Calculated properties

Formula, Space group, Method, Result
Zn17Dy2, #166, r²SCAN, volume of the conventional unit cell (hexagonal axes) 878.4 Å³; number of atoms in the cell 57; volume per atom 15.41 Å³
MgKBO3, #198, HSE06, conventional cell volume (24 atoms) 319.4 Å³; volume per atom 13.31 Å³
Cd2O4C, #62, HSE06, unit cell volume (Z = 4) 370.4 Å³
TaOsCu2O6, #148, r2SCANh, unit cell volume (hexagonal axes) 319.2 Å³; number of formula units Z 3; volume per atom 10.64 Å³
USi3, #221, r²SCAN, unit cell volume (Z = 1) 65.24 Å³; volume per atom 16.31 Å³
Hg3ZnTe4, I-42m, r2SCANh, conventional cell volume 533.1 Å³; number of atoms in the cell 16
GaFe2InO5, #15, PBE+U, conventional cell volume (36 atoms) 455.8 Å³
Al6WTi, #12, MACE-MPA-0 (machine-learned potential), unit cell volume (Z = 2) 238.3 Å³; volume per atom 14.89 Å³
Hf3Si3N8, #166, MACE-MPA-0 (machine-learned potential), unit cell volume (hexagonal axes) 457.1 Å³; number of atoms in the cell 42
TaNbO4, P21/c, LAK, cell volume (12 atoms) 145.0 Å³
Nb2Se5, #12, SevenNet-l3i5 (machine-learned potential), unit cell volume (Z = 2) 487.1 Å³; volume per atom 34.79 Å³
VSrKO4, #62, PBE, unit cell volume 450.7 Å³; number of formula units Z 4
NiSrSi3, #107, r²SCAN, unit cell volume 170.2 Å³; number of atoms in the cell 10
Sn2Si3, Imm2, r²SCAN, unit cell volume 511.3 Å³; number of formula units Z 4
Ho2PtAl3, P63/mmc, r²SCAN, volume of the unit cell 227.4 Å³; number of formula units Z 2; volume per atom 18.95 Å³
AlSb, #194, vdW-DF2, cell volume (4 atoms) 106.9 Å³